| compound | space group | system | theory | remark | result |
|---|---|---|---|---|---|
| A15 Mo3Sn | Pm-3n, cubic | - | DFT (r2SCAN) | - | shear modulus G 111 GPa; Young's modulus 286 GPa; Poisson's ratio 0.29; crystal density 10.2 g cm⁻³; hydrostatic bulk modulus 230 GPa; universal anisotropy 0.20 |
| Ca2ScHfO6 | P21/c | - | DFT (r2SCAN) | - | C44 59.5 GPa; C55 49.9 GPa; C66 75.1 GPa; C15 0.9 GPa; C25 3.3 GPa; C35 -1.3 GPa |
| La2MgRh4Sb3 | P-4m2, tetragonal | - | DFT (r2SCAN) | - | Im ε_inter at ħω = 3 eV 10; Im ε_inter at ħω = 5 eV 6.5 |
| Y4GeTe2S | P2/m, monoclinic | - | r2SCAN+rVV10 | - | worst-axis ρ0λ 47.6 ×10⁻¹⁶ Ω m² |
| Zr4ZnP | P4/mcc, tetragonal | - | DFT (r2SCAN) | - | mean atomic volume 19.2 A^3/atom |
| HgZnTe2 | Pmc2_1, orthorhombic | - | r2SCAN+rVV10 | - | energy of the nonpolar reference structure relative to the polar phase 193 meV atom⁻¹ |
| NdPt5 | P6/mmm, hexagonal | - | DFT (r2SCAN) | - | ε′(633 nm) -7.4; dielectric loss factor ε″ at 633 nm wavelength 25 |
| melt-quenched amorphous C-H-B-Si (26 at.% H, 23 at.% B and 8 at.% Si, balance C, density 2.093 g/cm³) | - | - | r2SCAN+rVV10 | a learned potential made the glass | pressure 2.8 GPa |
| melt-quenched amorphous La–O (40 at.% La and 60 at.% O) | - | Na replacing La (NaLa), site-averaged, EF at the VBM, referenced to bcc Na and dhcp La | DFT (r2SCAN) | the same calculation in HSE06 failed its lab check; a learned potential made the glass | formation energy for q = 0 6.89 eV; formation energy for q = -1 7.87 eV; formation energy for q = -2 8.21 eV |
| Mn4CuAlC2 | P-6m2, hexagonal | - | DFT (r2SCAN) | - | Fermi-level DOS projected onto Mn 3d orbitals (per eV per Mn atom) 0.34; Fermi-level DOS projected onto Cu 3d orbitals (per eV per Cu atom) 0.092; Fermi-level DOS projected onto Al 3p orbitals (per eV per Al atom) 0.099; Fermi-level DOS projected onto C 2p orbitals (per eV per C atom) 0.036 |
| Ag4Cl3F2 | C2/c | - | hybrid DFT (HSE06) | - | computed band gap 0.00 eV |
| C2H10Ce2F10N2 | C2/c, monoclinic | - | r2SCAN+rVV10 | - | principal EFG component Vzz at the C site 3.63 ×10²¹ V/m²; asymmetry parameter of the electric field gradient at C 0.37 |